First-principles data

Calculations on La₃MgRh₈ [R3m] with DFT (r2SCAN) yield an avg. Bader vol. (La) of 19.5 Å^3, an avg. Bader vol. (Mg) of 6.6 Å^3 and an avg. Bader vol. (Rh) of 19.1 Å^3. Experimentally, unstrained LiNbO3 (R3c) has a refractive index of 2.29 (at 600 nm). With HSE06+BSE, we obtain for ferroelectric LiNbO3 [R3c] (+1% biaxial strain in the (0001) plane) an EB of the lowest-lying direct exciton of 0.709 eV, an E_opt (first bright exciton) of 4.529 eV and a real part of the complex refractive index at 589 nm with excitonic effects of 2.362. Calculations on a (110)-oriented surface of Co₃PdNi₂ [P4/mmm] (thickness t = 5.3 Å) with HISS (remark: doubtful: it includes the strain energy of another functional's geometry) yield a surface energy σ of 1.03 J/m². Calculations on RbCdClBr₂ [P2₁/m] with DFT (r2SCAN) yield a lowest optical-branch frequency at the BZ center (negative for an imaginary mode) of 38.70 cm⁻¹, a ⟨ε∞⟩ of 3.037 and a polarization-averaged long-wavelength refractive index of 1.743. Calculations on In [I4/mmm] (+1% [001] uniaxial strain) with HSE12 yield a density of states N(E) averaged over approximately EF ± 0.2 eV of 0.347 states/eV per atom and a mean Fermi speed of 18.90 10⁵ m/s. With DFT-PBEsol, we obtain for Ba₂TlTaO₆ [Fm-3m] a static dielectric constant κ of 56.9. Calculations on Re₄Xe₃O₁₀F₁₄ [P-1] with r2SCAN+rVV10 yield an electron effective mass at 20° from the normal to the ab plane of 5.8 m_0 and a me* at 14° from b of 14 m_0. With r2SCAN+rVV10, we obtain for C15H7FO2 [P-1] an electron band mass of 31.00 m_0. With DFT (r2SCAN), we obtain for NbPd₂ [Immm] a lattice parameter a of 2.827 Å, a b-axis length of 3.931 Å, a cell length c of 8.422 Å, a crystallographic density Dx of 10.85 g/cc, a mean distance to the closest neighbouring atom of 2.797 Å and a mean Pd–neighbor distance (12 nearest neighbors) of 2.805 Å. Calculations on Eu₂SiO₃Cl₂ [I4/m] (evaluated at temperature T = 300 K) with DFT (r2SCAN) yield a cubic anharmonic force as a percentage of the harmonic force at classical thermal displacements of 15, a percent of heat-carrying phonon scattering due to four-phonon processes of 20 and a percent of lattice heat conduction due to interband phonon tunneling of 32. Calculations on B diffusing interstitially in Si (diamond-cubic, 1+ charge state) with RPA+ on HSE06's orbitals yield a migration barrier in all three dimensions of 0.63 eV. With DFT (r2SCAN), we obtain for Mg₈PdPt₂ [Immm] a density of states at the Fermi level with spin-orbit coupling of 0.31 per eV per atom. With PBEsol+U, we obtain for CrTaO₄ [P-42₁m] a high-frequency relative permittivity of 6.09, a lowest Γ-point optical vibrational wavenumber of 133 cm⁻¹, a highest Γ-point phonon frequency including LO–TO splitting of 847 cm⁻¹, a frequency of the softest polar mode of 133 cm⁻¹ and a Δn(0) of 0.9. Calculations on Ba3PdIn [C2/m] with DFT (r2SCAN) yield an average Bader charge of Ba of 0.97 e, an average Bader charge of Pd of -1.30 e and an average Bader charge of In of -1.52 e. Calculations on YbPo [Fm-3m] with DFT (r2SCAN) yield a ΔHf of -1.51 eV per atom. Calculations on a (10-10)-oriented surface of Sr₃Mn₂WO₉ [P-3m1] (outermost layer half a plane of O, subsurface SrMnO, 2 O and SrWO) with DFT (r2SCAN) yield a m_loc of the uppermost Mn sites of 2.96 μB. Calculations on CsZn4Sb3O12 [R3] with DFT (r2SCAN) yield an unsigned quadrupole coupling constant (QCC) of Sb of 64.4 MHz and a highest nuclear quadrupole resonance frequency of antimony of 17.5 MHz. With BEEF-vdW, we obtain for NbW₂S₂Se₄ [P3m1] a density of states N(E) averaged over approximately EF ± 0.2 eV of 0.426 states/eV per atom. With DFT (r2SCAN), we obtain for Li₃FeN₂ [Ibam] a √⟨u²⟩ per Cartesian component for Li at 298 K of 0.105 Å, a √⟨u²⟩ per Cartesian component for Fe at 298 K of 0.064 Å and a √⟨u²⟩ per Cartesian component for N at 298 K of 0.072 Å. With DFT (r2SCAN), we obtain for Sr₆Bi₂O₁₁ [P1] (remark: signs depend on the cell's orientation) an EO coefficient r31 of 1.13 pm/V, an EO coefficient r43 of 0.99 pm/V, an EO coefficient r32 of 0.93 pm/V, an EO coefficient r41 of -0.87 pm/V, an EO coefficient r63 of -0.65 pm/V and an EO coefficient r22 of -0.48 pm/V. With DFT (r2SCAN), we obtain for NaSrPt₆B₂ [P6/mmm] a maximum ρλ over the transport axes of 20.7 ×10⁻¹⁶ Ω m². With optB88-vdW, we obtain for the (100) surface of ZrPd2Al5 [I4/mmm] (10.2 Å film) a density of states N(E) averaged over approximately EF ± 0.2 eV of 0.383 states/eV per atom. With DFT (r2SCAN), we obtain for Hf₂V₃Cr [R-3m] an average spin moment per V atom including induced moments of 1.24 μB and an average spin moment per Cr atom including induced moments of 1.72 μB. With HSE06 + SOC, we obtain for electrons in CsH2PO4 [P21] a peak thermoelectric power factor per relaxation time at 300 K of 2.9 ×10¹⁰ W/(m K² s), a peak thermoelectric power factor per relaxation time at 600 K of 8.0 ×10¹⁰ W/(m K² s) and a peak thermoelectric power factor per relaxation time at 900 K of 14 ×10¹⁰ W/(m K² s).